Nb3Al2 (space group P4/mbm)
functional: r2SCAN+rVV10
cell volume V: 170.0 Å³
number of atoms in the cell: 10